Simulation summary

DFT (r2SCAN) gives MoCrRhIr (space group Pmmm) (remark: metallic, and in good metals electrons carry most of the heat) a bulk modulus divided by modulus of rigidity of 1.76, a longitudinal sound velocity of 5.78 km/s, a vt of 3.29 km/s, an average sound velocity of 3.65 km/s, a ΘD of 451 K and a lower limit of lattice thermal conductivity of 1.2 W/mK.
r2SCAN+rVV10 gives Ag2SnTe2Se (space group Cmc21, #36) a bulk modulus divided by modulus of rigidity of 3.92, a longitudinal sound velocity of 3.19 km/s, a vt of 1.39 km/s, an average sound velocity of 1.57 km/s, a ΘD of 149 K and a lower limit of lattice thermal conductivity of 0.34 W/mK.
DFT (r2SCAN) predicts that Zr3Rh4Cu (space group Pmmm, #47) (remark: metallic, and in good metals electrons carry most of the heat) has a bulk modulus divided by modulus of rigidity of 2.88, a longitudinal sound velocity of 5.34 km/s, a vt of 2.60 km/s, an average sound velocity of 2.92 km/s, a ΘD of 343 K and a lower limit of lattice thermal conductivity of 0.91 W/mK.
r2SCAN+rVV10 gives BaCu2P2Se6 (space group P-1, #2) a bulk modulus divided by modulus of rigidity of 2.35, a longitudinal sound velocity of 3.10 km/s, a vt of 1.61 km/s, an average sound velocity of 1.81 km/s, a ΘD of 182 K and a lower limit of lattice thermal conductivity of 0.40 W/mK.
r2SCAN+rVV10 gives hexagonal antiperovskite Ba3SbN (space group P63/mmc, #194) a bulk modulus divided by modulus of rigidity of 1.92, a longitudinal sound velocity of 3.08 km/s, a vt of 1.71 km/s, an average sound velocity of 1.90 km/s, a ΘD of 177 K and a lower limit of lattice thermal conductivity of 0.35 W/mK.
DFT (r2SCAN) gives Sr2LaBiO6 (space group C2/m, #12) a bulk modulus divided by modulus of rigidity of 2.67, a longitudinal sound velocity of 5.24 km/s, a vt of 2.62 km/s, an average sound velocity of 2.94 km/s, a ΘD of 347 K and a lower limit of lattice thermal conductivity of 0.92 W/mK.
DFT (r2SCAN) gives YAgInSn (space group Pmmm, #47) (remark: metallic, and in good metals electrons carry most of the heat) a bulk modulus divided by modulus of rigidity of 1.87, a longitudinal sound velocity of 3.95 km/s, a vt of 2.21 km/s, an average sound velocity of 2.46 km/s, a ΘD of 256 K and a lower limit of lattice thermal conductivity of 0.57 W/mK.
DFT (r2SCAN) predicts that BaNiC2 (space group Amm2, #38) has a bulk modulus divided by modulus of rigidity of 1.64, a longitudinal sound velocity of 5.45 km/s, a vt of 3.16 km/s, an average sound velocity of 3.51 km/s, a ΘD of 417 K and a lower limit of lattice thermal conductivity of 1.0 W/mK.
DFT (r2SCAN) gives MnNb2Te4 (space group C2/m, #12) (remark: metallic, and in good metals electrons carry most of the heat) a bulk modulus divided by modulus of rigidity of 2.03, a longitudinal sound velocity of 3.74 km/s, a vt of 2.04 km/s, an average sound velocity of 2.27 km/s, a ΘD of 232 K and a lower limit of lattice thermal conductivity of 0.51 W/mK.
DFT (r2SCAN) gives Zr6C3ON2 (space group C2/m, #12) (remark: metallic, and in good metals electrons carry most of the heat) a bulk modulus divided by modulus of rigidity of 1.44, a longitudinal sound velocity of 8.13 km/s, a vt of 4.88 km/s, an average sound velocity of 5.40 km/s, a ΘD of 691 K and a lower limit of lattice thermal conductivity of 1.8 W/mK.
DFT (r2SCAN) predicts that Ta6SnSb (space group Pm-3, #200) (remark: metallic, and in good metals electrons carry most of the heat) has a bulk modulus divided by modulus of rigidity of 2.71, a longitudinal sound velocity of 4.43 km/s, a vt of 2.20 km/s, an average sound velocity of 2.47 km/s, a ΘD of 279 K and a lower limit of lattice thermal conductivity of 0.70 W/mK.
r2SCAN+rVV10 predicts that Mn3AlTe6 (space group Pm, #6) (remark: metallic, and in good metals electrons carry most of the heat) has a bulk modulus divided by modulus of rigidity of 2.62, a longitudinal sound velocity of 2.85 km/s, a vt of 1.43 km/s, an average sound velocity of 1.61 km/s, a ΘD of 157 K and a lower limit of lattice thermal conductivity of 0.34 W/mK.
r2SCAN+rVV10 predicts that MgMoTeO6 (space group P21212, #18) has a bulk modulus divided by modulus of rigidity of 1.84, a longitudinal sound velocity of 4.88 km/s, a vt of 2.74 km/s, an average sound velocity of 3.05 km/s, a ΘD of 387 K and a lower limit of lattice thermal conductivity of 1.0 W/mK.
DFT (r2SCAN) gives Cu2Au6Ge (space group C2/m, #12) (remark: metallic, and in good metals electrons carry most of the heat) a bulk modulus divided by modulus of rigidity of 7.24, a longitudinal sound velocity of 3.18 km/s, a vt of 1.09 km/s, an average sound velocity of 1.24 km/s, a ΘD of 145 K and a lower limit of lattice thermal conductivity of 0.46 W/mK.
DFT (r2SCAN) gives FePd6Ag (space group P4/mmm, #123) (remark: metallic, and in good metals electrons carry most of the heat) a bulk modulus divided by modulus of rigidity of 3.23, a longitudinal sound velocity of 4.64 km/s, a vt of 2.17 km/s, an average sound velocity of 2.45 km/s, a ΘD of 296 K and a lower limit of lattice thermal conductivity of 0.83 W/mK.
r2SCAN+rVV10 gives BaMnC (space group P4/nmm, #129) (remark: metallic, and in good metals electrons carry most of the heat) a bulk modulus divided by modulus of rigidity of 2.78, a longitudinal sound velocity of 3.92 km/s, a vt of 1.93 km/s, an average sound velocity of 2.17 km/s, a ΘD of 236 K and a lower limit of lattice thermal conductivity of 0.58 W/mK.
r2SCAN+U predicts that MgFeRhO4 (space group P4122, #91) has a bulk modulus divided by modulus of rigidity of 2.72, a longitudinal sound velocity of 7.25 km/s, a vt of 3.60 km/s, an average sound velocity of 4.04 km/s, a ΘD of 547 K and a lower limit of lattice thermal conductivity of 1.7 W/mK.
r2SCAN+U gives Sr2CoScO5 (space group P21, #4) a bulk modulus divided by modulus of rigidity of 1.83, a longitudinal sound velocity of 5.27 km/s, a vt of 2.97 km/s, an average sound velocity of 3.30 km/s, a ΘD of 414 K and a lower limit of lattice thermal conductivity of 1.1 W/mK.
DFT (r2SCAN) predicts that Ca2ZnGa (space group Fm-3m, #225) (remark: metallic, and in good metals electrons carry most of the heat) has a bulk modulus divided by modulus of rigidity of 1.50, a longitudinal sound velocity of 4.55 km/s, a vt of 2.70 km/s, an average sound velocity of 2.99 km/s, a ΘD of 307 K and a lower limit of lattice thermal conductivity of 0.66 W/mK.
DFT (r2SCAN) gives MnTi2Se4 (space group C2/m, #12) a bulk modulus divided by modulus of rigidity of 1.57, a longitudinal sound velocity of 4.61 km/s, a vt of 2.71 km/s, an average sound velocity of 3.00 km/s, a ΘD of 326 K and a lower limit of lattice thermal conductivity of 0.74 W/mK.
DFT (r2SCAN) predicts that beta-GaO(OH) has a bulk modulus divided by modulus of rigidity of 1.52, a longitudinal sound velocity of 7.30 km/s, a vt of 4.32 km/s, an average sound velocity of 4.79 km/s, a ΘD of 716 K and a lower limit of lattice thermal conductivity of 2.2 W/mK.
r2SCAN+rVV10 gives SrCl2·6H2O (space group P321) a bulk modulus divided by modulus of rigidity of 2.37, a longitudinal sound velocity of 4.40 km/s, a vt of 2.29 km/s, an average sound velocity of 2.56 km/s, a ΘD of 351 K and a lower limit of lattice thermal conductivity of 1.1 W/mK.
DFT (r2SCAN) gives NaRhSe2 (space group P-3m1, #164) a bulk modulus divided by modulus of rigidity of 1.83, a longitudinal sound velocity of 4.31 km/s, a vt of 2.42 km/s, an average sound velocity of 2.70 km/s, a ΘD of 294 K and a lower limit of lattice thermal conductivity of 0.68 W/mK.
DFT (r2SCAN) gives Ga3O3(PO4) (space group R3m, #160) a bulk modulus divided by modulus of rigidity of 2.57, a longitudinal sound velocity of 7.40 km/s, a vt of 3.75 km/s, an average sound velocity of 4.20 km/s, a ΘD of 562 K and a lower limit of lattice thermal conductivity of 1.7 W/mK.
DFT (r2SCAN) gives Fe7Al3 (space group C2/m, #12) (remark: metallic, and in good metals electrons carry most of the heat) a bulk modulus divided by modulus of rigidity of 2.58, a longitudinal sound velocity of 5.99 km/s, a vt of 3.03 km/s, an average sound velocity of 3.40 km/s, a ΘD of 438 K and a lower limit of lattice thermal conductivity of 1.3 W/mK.
DFT (r2SCAN) gives Sc3ZrNi4 (space group R-3m, #166) (remark: metallic, and in good metals electrons carry most of the heat) a bulk modulus divided by modulus of rigidity of 2.54, a longitudinal sound velocity of 5.58 km/s, a vt of 2.84 km/s, an average sound velocity of 3.18 km/s, a ΘD of 377 K and a lower limit of lattice thermal conductivity of 0.99 W/mK.
DFT (r2SCAN) predicts that Hf3ZrNb8 (space group R3m) (remark: metallic, and in good metals electrons carry most of the heat) has a bulk modulus divided by modulus of rigidity of 5.67, a longitudinal sound velocity of 4.37 km/s, a vt of 1.65 km/s, an average sound velocity of 1.87 km/s, a ΘD of 206 K and a lower limit of lattice thermal conductivity of 0.58 W/mK.
r2SCAN+rVV10 predicts that C13H12S2 (space group P21212, #18) has a bulk modulus divided by modulus of rigidity of 2.50, a longitudinal sound velocity of 3.51 km/s, a vt of 1.79 km/s, an average sound velocity of 2.01 km/s, a ΘD of 279 K and a lower limit of lattice thermal conductivity of 0.86 W/mK.
DFT (r2SCAN) predicts that Ni4Pt5 (space group P1, #1) (remark: metallic, and in good metals electrons carry most of the heat) has a bulk modulus divided by modulus of rigidity of 2.71, a longitudinal sound velocity of 4.49 km/s, a vt of 2.23 km/s, an average sound velocity of 2.50 km/s, a ΘD of 313 K and a lower limit of lattice thermal conductivity of 0.88 W/mK.
r2SCAN+rVV10 predicts that OsCl2F2 (space group Cmmm, #65) has a bulk modulus divided by modulus of rigidity of 1.56, a longitudinal sound velocity of 3.01 km/s, a vt of 1.77 km/s, an average sound velocity of 1.96 km/s, a ΘD of 225 K and a lower limit of lattice thermal conductivity of 0.54 W/mK.
DFT (r2SCAN) gives Y3NbO7 (space group P-1) a bulk modulus divided by modulus of rigidity of 1.91, a longitudinal sound velocity of 7.18 km/s, a vt of 3.99 km/s, an average sound velocity of 4.44 km/s, a ΘD of 558 K and a lower limit of lattice thermal conductivity of 1.5 W/mK.
r2SCAN+rVV10 gives AgPb4O4Cl (space group P4/n, #85) a bulk modulus divided by modulus of rigidity of 1.61, a longitudinal sound velocity of 2.32 km/s, a vt of 1.35 km/s, an average sound velocity of 1.50 km/s, a ΘD of 162 K and a lower limit of lattice thermal conductivity of 0.37 W/mK.